Computed values

Calculations on BaPt3Si2 (space group P6/mmm) (on the lattice of BaPt3Ge2) with r²SCAN yield a Drude plasma energy ħω_p averaged over directions of 5.415 eV, an in-plane Drude plasma frequency of 4.159 eV, a Drude ħω_p (c-axis component) of 7.305 eV, a directionally averaged resistivity–mean free path product of 13.29 10⁻¹⁶ Ω m², an in-plane ρ_0 × λ (⊥ c) of 18.43 10⁻¹⁶ Ω m² and a ρ_0 × λ (∥ c) of 8.532 10⁻¹⁶ Ω m².